Computed values

formula, symmetry, method, remark, energy of mixing from BiInS3 and GaInS3 in the Cmc21 structure [meV/atom]
In2BiGaS6, No. 8, MACE-MPA-0+D3(BJ) (machine-learned potential), doubtful: the cell and its end members may not have kept one structure, 72.06